Simulation summary

Crystal  Space group  Method  Result
orthorhombic caesium germanium chloride (CsGeCl3)  Cmc21  HSEsol  cell volume V 680.8 Å³; number of atoms in the cell 20
Sc2(CN2)3  Pm  r²SCAN  cell volume V 1165 Å³; number of atoms in the cell 77
rhombohedral Ti2Co2Ir2BeZn  R-3m  r²SCAN  cell volume V (hexagonal axes, Z = 3) 302.6 Å³
orthorhombic V5Fe6Zn intermetallic  Immm  r²SCAN  cell volume V (Z = 2) 304.3 Å³; volume per atom 12.68 Å³
montroydite (HgO)  Pnma  LDA  cell volume V 114.3 Å³; number of atoms in the cell 8
orthorhombic Ca2HfO4 (calcium hafnium oxide)  Pbam  PET-OMat-S (machine-learned potential)  cell volume V (14 atoms) 187.5 Å³
HfAgSiAs  P4/nmm  r²SCAN  cell volume V 141.5 Å³; number of formula units Z 2
monoclinic carborundum (SiC)  Cm  AM05  cell volume V 124.5 Å³; number of formula units Z 6; volume per atom 10.38 Å³